{"formula": "cubic BiCu₃Al₄O₁₂", "sg": "No. 204", "xc": "DFT-r2SCAN", "unit cell volume (40 atoms) [Å³]": 366.8}
{"formula": "tetragonal Ba₂Hg", "sg": "No. 139", "xc": "r2SCAN+rVV10", "unit cell volume (Z = 2) [Å³]": 265.5}
{"formula": "monoclinic VSbO₄", "sg": "No. 9", "xc": "r2SCAN+rVV10", "unit cell volume (24 atoms) [Å³]": 293.0}
{"formula": "TiMo3N4", "sg": "P-6m2", "xc": "PET-OMAD-S (machine-learned potential)", "unit cell volume (8 atoms) [Å³]": 77.62}
{"formula": "AlC3N5", "sg": "Pmmn", "xc": "r2SCAN+rVV10", "unit cell volume [Å³]": 341.3, "number of formula units Z": 4}
{"formula": "rhombohedral NaLuS₂", "sg": "No. 166", "xc": "DFT-r2SCAN", "unit cell volume (hexagonal axes, Z = 3) [Å³]": 259.2}
{"formula": "rhombohedral W₂CoCuAl₄", "sg": "No. 166", "xc": "DFT-r2SCAN", "unit cell volume (hexagonal axes) [Å³]": 329.6, "number of atoms in the cell": 24}
{"formula": "ZrRuSi4C6", "sg": "Pmm2", "xc": "MACE-MPA-0 (machine-learned potential)", "unit cell volume [Å³]": 138.4, "number of formula units Z": 1, "volume per atom [Å³]": 11.53}
{"formula": "rhombohedral Sn₂CGe", "sg": "No. 160", "xc": "PET-OMAD-S (machine-learned potential)", "unit cell volume (hexagonal axes, Z = 6) [Å³]": 517.0}
{"formula": "tetragonal Cs₂BaPbCl₆", "sg": "No. 123", "xc": "PBE+D3", "unit cell volume [Å³]": 404.0, "number of formula units Z": 1}
{"formula": "tetragonal HfVGe", "sg": "No. 129", "xc": "DFT-PBEsol", "unit cell volume [Å³]": 96.41, "number of atoms in the cell": 6, "volume per atom [Å³]": 16.07}
{"formula": "trigonal Fe₈PtNi₃", "sg": "No. 164", "xc": "DFT-PBEsol", "unit cell volume (Z = 1) [Å³]": 139.2}
{"formula": "monoclinic P₂Se₃", "sg": "No. 11", "xc": "DFT-PBEsol", "unit cell volume (10 atoms) [Å³]": 216.0}
{"formula": "AlIrLi2", "sg": "I4/mmm", "xc": "DFT-r2SCAN", "unit cell volume [Å³]": 109.4, "number of atoms in the cell": 8, "volume per atom [Å³]": 13.67}
{"formula": "Cs2CaGeO4", "sg": "I-4", "xc": "DFT-r2SCAN", "unit cell volume (16 atoms) [Å³]": 328.3}
{"formula": "orthorhombic Pb₄S₃Se", "sg": "No. 65", "xc": "SevenNet-l3i5 (machine-learned potential)", "unit cell volume [Å³]": 445.5, "number of formula units Z": 2, "volume per atom [Å³]": 27.84}
{"formula": "tetragonal ZrNiPt₂", "sg": "No. 123", "xc": "DFT-PBEsol", "unit cell volume (Z = 1) [Å³]": 59.80}
{"formula": "rhombohedral Pd₃PtAl₃Si", "sg": "No. 146", "xc": "DFT-r2SCAN", "unit cell volume (hexagonal axes, Z = 3) [Å³]": 342.2, "volume per atom [Å³]": 14.26}
{"formula": "tetragonal Cs₂MgSnS₄", "sg": "No. 121", "xc": "DFT-PBEsol", "unit cell volume (Z = 2) [Å³]": 462.3}
{"formula": "cubic TiNH", "sg": "No. 216", "xc": "DFT-PBEsol", "unit cell volume (12 atoms) [Å³]": 99.35, "volume per atom [Å³]": 8.279}
{"formula": "trigonal BaCa₂Br₆", "sg": "No. 162", "xc": "DFT-PBEsol", "unit cell volume (9 atoms) [Å³]": 320.5}
{"formula": "B2 YZn", "sg": "No. 221", "xc": "DFT-PBEsol", "unit cell volume [Å³]": 43.68, "number of atoms in the cell": 2}
{"formula": "orthorhombic BaCaNb₂O₆", "sg": "No. 25", "xc": "DFT-PBEsol", "unit cell volume (10 atoms) [Å³]": 131.3}
{"formula": "trigonal La₄Sb₂S₃", "sg": "No. 164", "xc": "rVV10", "unit cell volume (9 atoms) [Å³]": 291.8}
{"formula": "MgCdSe2", "sg": "R3m", "xc": "PBEsol+D3", "unit cell volume (hexagonal axes) [Å³]": 323.3, "number of atoms in the cell": 12}
{"formula": "tetragonal Ta₂NbMn₃", "sg": "No. 123", "xc": "DFT-r2SCAN", "unit cell volume (6 atoms) [Å³]": 84.90}
{"formula": "rhombohedral Ir₃Rh₃Pt", "sg": "No. 148", "xc": "DFT-r2SCAN", "unit cell volume (hexagonal axes) [Å³]": 593.7, "number of formula units Z": 6}
{"formula": "orthorhombic RbTlMnF₅", "sg": "No. 47", "xc": "r2SCAN+U", "unit cell volume [Å³]": 150.6, "number of atoms in the cell": 8}
{"formula": "orthorhombic Li₂ZrSe₂S", "sg": "No. 71", "xc": "DFT-HSE06", "unit cell volume (12 atoms) [Å³]": 234.7}
{"formula": "orthorhombic SmAlO₃", "xc": "revPBE+D3", "unit cell volume [Å³]": 210.2, "number of formula units Z": 4}
{"formula": "rhombohedral InGaO₂", "sg": "No. 166", "xc": "r2SCAN+D3(BJ)-ATM", "unit cell volume (hexagonal axes, 12 atoms) [Å³]": 150.7}
{"formula": "Cu3AlIn2Se6", "sg": "C2", "xc": "HSE06+D3(BJ)", "unit cell volume [Å³]": 508.8, "number of formula units Z": 2}